Simulation summary

| crystal | symmetry | functional | STH binding energy [eV] | self-trapped hole (STH) level above E$_{v}$ [eV] |
|---|---|---|---|---|
| HfSnO4 | Cmmm | DFT (r2SCAN) | 0.31 | 1.40 |